[HSE06] zinc orthosilicate-III: total magnetic moment per atom = 0.00 Bohr magnetons per atom